Calculated properties

According to r2SCAN, La3(BO3)S3 (space group No. 2) (600 K) has an intragrain lattice thermal conductivity along a for a grain size of 100 nm of 1.4 W/mK, a grain-interior phonon thermal conductivity parallel to b at 100 nm grain size of 1.1 W/mK and a c-axis κ_ph within one 100 nm crystallite of 1.2 W/mK.

At the r2SCAN+rVV10 level, BaLaCuSe3 (space group No. 62) (300 K) shows an intragrain lattice thermal conductivity along a for a grain size of 100 nm of 0.99 W/mK, a grain-interior phonon thermal conductivity parallel to b at 100 nm grain size of 1.8 W/mK and a c-axis κ_ph within one 100 nm crystallite of 0.77 W/mK.

According to r2SCAN+rVV10, LiBaBi (space group No. 194) (600 K) has an intragrain lattice thermal conductivity along a for a grain size of 100 nm of 1.1 W/mK, a grain-interior phonon thermal conductivity parallel to b at 100 nm grain size of 1.1 W/mK and a c-axis κ_ph within one 100 nm crystallite of 0.94 W/mK.

At the r2SCAN+rVV10 level, InAl2As3 (space group Cc) (at 300 K) shows an intragrain lattice thermal conductivity along a for a grain size of 100 nm of 7.0 W/mK, a grain-interior phonon thermal conductivity parallel to b at 100 nm grain size of 5.7 W/mK and a c-axis κ_ph within one 100 nm crystallite of 6.9 W/mK.

According to r2SCAN+rVV10, Mg2SnSiAs4 (space group I-4) (at 300 K) has an intragrain lattice thermal conductivity along a for a grain size of 100 nm of 5.2 W/mK, a grain-interior phonon thermal conductivity parallel to b at 100 nm grain size of 5.2 W/mK and a c-axis κ_ph within one 100 nm crystallite of 4.9 W/mK.

According to r2SCAN+rVV10, RbDyZnTe3 (space group No. 63) (300 K) has an intragrain lattice thermal conductivity along a for a grain size of 100 nm of 1.6 W/mK, a grain-interior phonon thermal conductivity parallel to b at 100 nm grain size of 0.33 W/mK and a c-axis κ_ph within one 100 nm crystallite of 0.90 W/mK.

At the r2SCAN+rVV10 level, ordered ZnTe0.5Se0.5 (space group No. 8) (600 K) shows an intragrain lattice thermal conductivity along a for a grain size of 100 nm of 2.7 W/mK, a grain-interior phonon thermal conductivity parallel to b at 100 nm grain size of 3.2 W/mK and a c-axis κ_ph within one 100 nm crystallite of 2.9 W/mK.

At the r2SCAN level, KHC3O2 (space group No. 14) (300 K) shows an intragrain lattice thermal conductivity along a for a grain size of 100 nm of 0.77 W/mK and a c-axis κ_ph within one 100 nm crystallite of 1.4 W/mK.

At the r2SCAN level, BaSn(PO4)2 (space group No. 147) (600 K) shows an intragrain lattice thermal conductivity along a for a grain size of 100 nm of 1.4 W/mK, a grain-interior phonon thermal conductivity parallel to b at 100 nm grain size of 1.4 W/mK and a c-axis κ_ph within one 100 nm crystallite of 0.89 W/mK.

At the r2SCAN level, ordered Mg0.75Hg0.25S (space group No. 31) (300 K) shows an intragrain lattice thermal conductivity along a for a grain size of 100 nm of 2.6 W/mK, a grain-interior phonon thermal conductivity parallel to b at 100 nm grain size of 1.8 W/mK and a c-axis κ_ph within one 100 nm crystallite of 2.8 W/mK.

At the r2SCAN level, Mg3WN3 (space group No. 63) (600 K) shows an intragrain lattice thermal conductivity along a for a grain size of 100 nm of 3.9 W/mK, a grain-interior phonon thermal conductivity parallel to b at 100 nm grain size of 3.8 W/mK and a c-axis κ_ph within one 100 nm crystallite of 3.5 W/mK.

According to r2SCAN+U, SnVO4 (space group I41md) (at 300 K) has an intragrain lattice thermal conductivity along a for a grain size of 100 nm of 3.6 W/mK, a grain-interior phonon thermal conductivity parallel to b at 100 nm grain size of 3.6 W/mK and a c-axis κ_ph within one 100 nm crystallite of 4.2 W/mK.